Formula  Space group  System  Functional  Result
YSc2S3  P-3m1  temperature: 300  self-consistent phonons (a learned potential corrected by r²SCAN, on DFT's structure as the potential relaxed it when warm)  vibrational entropy at room temperature from SCPH with an r2SCAN-corrected machine-learning potential 166.2 J/(mol K); SCPH stabilisation temperature with a machine-learned force field corrected to the r2SCAN level 0.0 K; anharmonicity score at room temperature for classical nuclei from SCPH with an r²SCAN-corrected ML potential 0.24
Pb3TiO5  P21  -  self-consistent phonons (a learned potential corrected by r²SCAN, on DFT's structure as the potential relaxed it when warm)  vibrational entropy at room temperature from SCPH with an r2SCAN-corrected machine-learning potential 268.2 J/(mol K); vibrational free energy F_vib at room temperature (SCPH, r²SCAN-corrected ML potential) -0.2 meV atom⁻¹; volume at room temperature from SCPH with an r2SCAN-corrected machine-learned potential 18.22 Å³/atom; anharmonicity measure σ at room temperature from SCPH with an r2SCAN-corrected potential 0.274
Mg4BeSi10O25  Cmme  temperature: 300  self-consistent phonons (a learned potential corrected by r²SCAN, on DFT's structure as the potential relaxed it when warm)  vibrational entropy at room temperature from SCPH with an r2SCAN-corrected machine-learning potential 572 J/(mol K); anharmonicity score at room temperature for classical nuclei from SCPH with an r²SCAN-corrected ML potential 0.20
MgHgSeS  R3m  -  self-consistent phonons (a learned potential corrected by r²SCAN+rVV10, on DFT's structure as the potential relaxed it when warm)  vibrational entropy at room temperature from SCPH with an r2SCAN-corrected machine-learning potential 151.2 J/(mol K); vibrational free energy F_vib at room temperature (SCPH, r²SCAN-corrected ML potential) -35.6 meV atom⁻¹; volume at room temperature from SCPH with an r2SCAN-corrected machine-learned potential 25.77 Å³/atom; σ^A (300 K, SCPH, r²SCAN+rVV10-corrected ML potential) 0.32